When Ca₂AcUS₆ (R3, rhombohedral) is calculated with r²SCAN+rVV10, the average volume per atom is 27.1 A^3/atom.
We ran DFT (r2SCAN) on Cu2MgSiSe2S2 (C2) and found that its modulus of rigidity (G) is 29 GPa and its modulus of elasticity is 77 GPa.
We ran DFT (r2SCAN) on Cu₂ZnSiTeSe₃ (Cm, monoclinic) and found that its elastic stiffness constant C11 is 118 GPa, its elastic stiffness constant C12 is 32.9 GPa, its elastic stiffness constant C13 is 54.4 GPa, its elastic stiffness constant C22 is 110 GPa, its elastic stiffness constant C23 is 54.9 GPa and its elastic stiffness constant C33 is 91.9 GPa.
When F-43m HfPdSn(100) on I-42m Cu2CdSnTe4(001) is calculated with r²SCAN+rVV10 with HSE06 band edges, the valence band offset (HfPdSn relative to Cu₂CdSnTe₄) is 0.132 eV and the conduction band offset (HfPdSn relative to Cu₂CdSnTe₄) is 0.200 eV.
We ran DFT (r2SCAN) on AuSb₂Se (C2/m, monoclinic) and found that its mean atoms-in-molecules (AIM) basin volume for Au is 24.2 Å3, its mean atoms-in-molecules (AIM) basin volume for Sb is 23.5 Å3 and its mean atoms-in-molecules (AIM) basin volume for Se is 26.5 Å3.
We ran HSE06 + SOC on holes in A-type yttria (P3̄m1, trigonal) and found that its Seebeck coefficient S at T = 300 K and doping concentration 1e+18 cm⁻³ is 511 μV/K, its Seebeck coefficient S at T = 300 K and doping concentration 1e+19 cm⁻³ is 317 μV/K, its Seebeck coefficient S at T = 300 K and doping concentration 1e+20 cm⁻³ is 152 μV/K and its Seebeck coefficient S at T = 300 K and doping concentration 1e+21 cm⁻³ is 92 μV/K.
When Nb₁₈N₁₉ (P4̄m2, tetragonal) is calculated with DFT (r2SCAN), the magnetization M is 0.00 μB/atom.
We ran DFT (PBEsol) on RhCo₄ (R3̄m, rhombohedral) (remark: without LO-TO splitting) and found that its ω_max(Γ) is 282 1/cm.
We ran DFT (r2SCAN) on Y₂Th (R3̄m, rhombohedral) and found that its interband imaginary permittivity ε″ at 3 eV is 11 and its interband imaginary permittivity ε″ at 5 eV is 3.5.
We ran DFT (r2SCAN) on Hf₆SnGeN₂ (Amm2, orthorhombic) (superlattice period 1 + 1) and found that its DOS near E_F (about ±0.4 eV) is 0.398 states/eV per atom.
When a (100)-oriented surface of NaPb₃ (Pm3̄m, cubic) (outermost layer a half-occupied layer of NaPb, subsurface 2 Pb) is calculated with DFT (r2SCAN), the Na surface-atom displacement along the outward normal, referenced to the slab center is -0.25 Å and the Pb surface-atom displacement along the outward normal, referenced to the slab center is -0.25 Å.
When interstitial lanthanum (Laᵢ) in rhombohedral lanthanum oxyfluoride (R3̄m, rhombohedral) is calculated with r²SCAN with HSE06 band edges (remark: further charges may be stable), the unpaired-electron count n_unp at a net charge of +3 is 0.00 and the unpaired-electron count n_unp at a net charge of +2 is 1.